{"compound": "C8H10Cl6Mo2O5S", "space_group": "P-1", "method": "r²SCAN+rVV10", "energy above the convex hull [meV atom⁻¹]": 192, "cohesive energy [eV atom⁻¹]": 4.47, "crystal density [g/cm3]": 2.38}
{"compound": "F7 Fr3 Mo1", "space_group": "P4/mbm", "method": "r²SCAN+U", "energy above the convex hull [meV atom⁻¹]": 0.0, "crystal density [g/cm3]": 6.11, "SOC-corrected formation energy [eV atom⁻¹]": -2.938}
{"compound": "La1 Mg1 N1 O1", "space_group": "Pca2_1", "method": "r2SCAN meta-GGA", "energy above the convex hull [meV atom⁻¹]": 87, "cohesive energy [eV atom⁻¹]": 5.48, "crystal density [g/cm3]": 5.10}
{"compound": "Cd2Os(CN)6 (cadmium hexacyanoosmate(II))", "space_group": "P-31m", "method": "r2SCAN meta-GGA", "energy above the convex hull [meV atom⁻¹]": 114, "cohesive energy [eV atom⁻¹]": 5.54, "crystal density [g/cm3]": 4.09, "SOC-corrected formation energy [eV atom⁻¹]": 0.105}
{"compound": "Hg1 O2 Pb1 Tl2", "space_group": "P2_1/m", "method": "r²SCAN+rVV10", "energy above the convex hull [meV atom⁻¹]": 48, "cohesive energy [eV atom⁻¹]": 3.09, "crystal density [g/cm3]": 9.88, "SOC-corrected formation energy [eV atom⁻¹]": -0.632}
{"compound": "Ba2NpF8", "space_group": "C2/m", "method": "r²SCAN+U", "energy above the convex hull [meV atom⁻¹]": 3, "crystal density [g/cm3]": 6.43}
{"compound": "As1 Mg1 O6 Rh1", "space_group": "P-31c", "method": "r2SCAN meta-GGA", "energy above the convex hull [meV atom⁻¹]": 101, "cohesive energy [eV atom⁻¹]": 4.48, "crystal density [g/cm3]": 5.29}
{"compound": "Cl2 Cs3 F6 Re1", "space_group": "C2/m", "method": "r2SCAN meta-GGA", "energy above the convex hull [meV atom⁻¹]": 42, "cohesive energy [eV atom⁻¹]": 3.95, "crystal density [g/cm3]": 4.19, "SOC-corrected formation energy [eV atom⁻¹]": -2.494}